Calculated properties

According to r2SCAN+rVV10 with HSE06 band edges, KBiS₂(101̄4) on top of InP(110) has a valence offset (film less substrate) of -1.07 eV and a conduction offset (film less substrate) of -0.757 eV.